tetragonal KLiSnAs2 (potassium lithium tin arsenide) (I-4m2) by HSEsol -> total spin moment 0.00 μB/formula unit
monoclinic K2Na2Gd4Nb2O13 (C2/c) by r²SCAN (remark: the magnetic order is undecided) -> net magnetic moment 0.00 μB/formula unit
tetragonal Mn2AlSiAs4 (I-4) by r²SCAN -> total magnetic moment 9.00 μB/formula unit
LiMn2Ge3 (I41/amd) by PBE -> total magnetic moment 0.00 μB per formula unit